Formula  Space group  Case  Theory  Remark  Result
TiSnO4  I41/amd  -  HSE06 hybrid DFT  -  computed minimum direct energy gap 3.99 eV
Mg2RuIr5B2  P4/mbm  -  r2SCAN meta-GGA  -  electric field gradient (EFG) Vzz at magnesium nuclei 0.32 ×10²¹ V/m²; (Vxx − Vyy)/Vzz at the Mg site 0.57; Mg quadrupolar coupling magnitude 1.56 MHz; highest zero-field quadrupole resonance frequency of the Mg nuclei 0.442 MHz; electric field gradient (EFG) Vzz at ruthenium nuclei 3.28 ×10²¹ V/m²; (Vxx − Vyy)/Vzz at the Ru site 0.00
Zr2IrPtCu2Al2  P-4m2  -  WC  -  DOS near EF (about ±0.2 eV) 0.569 states/eV per atom
Sc3Ru2PdIn3  P-62m  -  r2SCAN meta-GGA  -  electric field gradient (EFG) Vzz at scandium nuclei 2.66 ×10²¹ V/m²; (Vxx − Vyy)/Vzz at the Sc site 0.14; Sc quadrupolar coupling magnitude 14.1 MHz; highest zero-field quadrupole resonance frequency of the Sc nuclei 3.02 MHz; electric field gradient (EFG) Vzz at ruthenium nuclei 5.76 ×10²¹ V/m²; (Vxx − Vyy)/Vzz at the Ru site 0.00
TiMoReS6  Cm  -  rVV10  -  wavenumber of the lowest-lying optical phonon at the Brillouin zone centre (negative if imaginary) 107.3 1/cm
Ti6O  P-31c  -  anisotropic Eliashberg theory in PBEsol  -  anisotropic Eliashberg Tc 1.0 K
Sr2CaPN  P4/mmm  electrons in the conduction band  r2SCAN with spin–orbit coupling  The undoped crystal's own electrons and holes change the coefficient by 10 μV/K or more up to 10¹⁸ per cm³ at 900 K, and the second set's often at heavier doping and lower temperature too. Those values hang on the gap, and on giving electrons and holes the same relaxation time. r2SCAN usually makes a gap too narrow. HSE06 gives these bands a gap of 1.06 eV  maximum PF/τ at 300 K 3.3 ×10¹⁰ W/(m K² s); maximum PF/τ at 600 K 12 ×10¹⁰ W/(m K² s); maximum PF/τ at 900 K 24 ×10¹⁰ W/(m K² s)
AgZnGaTe3  Cm  -  r2SCAN with spin–orbit coupling  The undoped crystal's own electrons and holes change the coefficient by 10 μV/K or more up to 10¹⁸ per cm³ at 600 K and up to 10¹⁹ at 900 K, and the second set's often at heavier doping and lower temperature too. Those values, of which some even have their sign reversed, hang on the gap, and on giving electrons and holes the same relaxation time. r2SCAN usually makes a gap too narrow. HSE06 gives these bands a gap of 0.83 eV  undoped σ/τ along the least conducting axis at 300 K 0.00014 ×10¹⁸ per Ω m s; undoped σ/τ along the least conducting axis at 600 K 0.025 ×10¹⁸ per Ω m s; undoped σ/τ along the least conducting axis at 900 K 0.17 ×10¹⁸ per Ω m s